Computed values

At the DFT-r2SCAN level, Gd3MnGaS7 [P6_3, #173] (300 K) shows a κL along a in a single 100 nm grain of 1.0 W/m·K, an intragrain lattice thermal conductivity along b for a grain size of 100 nm of 1.0 W/m·K and an intragranular κ_lat along the c axis (grain size 100 nm) of 1.6 W/m·K.
According to DFT-r2SCAN, Sr2MnHfS5 [Cmc21] (at 600 K) has a κL along a in a single 100 nm grain of 1.2 W/m·K, an intragrain lattice thermal conductivity along b for a grain size of 100 nm of 0.54 W/m·K and an intragranular κ_lat along the c axis (grain size 100 nm) of 0.47 W/m·K.
According to DFT-r2SCAN, IrF4 [Fdd2] (at 600 K) has a κL along a in a single 100 nm grain of 1.9 W/m·K, an intragrain lattice thermal conductivity along b for a grain size of 100 nm of 2.2 W/m·K and an intragranular κ_lat along the c axis (grain size 100 nm) of 0.94 W/m·K.
At the DFT-r2SCAN level, MnSb2S4 [Pnma] (at 300 K) shows a κL along a in a single 100 nm grain of 0.60 W/m·K, an intragrain lattice thermal conductivity along b for a grain size of 100 nm of 2.3 W/m·K and an intragranular κ_lat along the c axis (grain size 100 nm) of 0.49 W/m·K.
At the r²SCAN+U level, Cs4CaNi3F12 [R-3m, #166] (300 K) shows a κL along a in a single 100 nm grain of 1.3 W/m·K, an intragrain lattice thermal conductivity along b for a grain size of 100 nm of 1.3 W/m·K and an intragranular κ_lat along the c axis (grain size 100 nm) of 1.9 W/m·K.
At the r²SCAN+rVV10 level, BaCuS3 [P2_1, #4] (300 K) (remark: metallic, and in good metals electrons carry most of the heat; the lattice part leaves out scattering by electrons, so may be too high) shows a κL along a in a single 100 nm grain of 1.5 W/m·K, an intragrain lattice thermal conductivity along b for a grain size of 100 nm of 1.3 W/m·K and an intragranular κ_lat along the c axis (grain size 100 nm) of 0.97 W/m·K.
According to DFT-r2SCAN, Ca2V2O7 [C2/m] (at 300 K) has a κL along a in a single 100 nm grain of 3.4 W/m·K, an intragrain lattice thermal conductivity along b for a grain size of 100 nm of 2.6 W/m·K and an intragranular κ_lat along the c axis (grain size 100 nm) of 2.9 W/m·K.
According to DFT-r2SCAN, Sr8RhSi2O14 [C2, #5] (300 K) has a κL along a in a single 100 nm grain of 0.97 W/m·K, an intragrain lattice thermal conductivity along b for a grain size of 100 nm of 0.98 W/m·K and an intragranular κ_lat along the c axis (grain size 100 nm) of 0.85 W/m·K.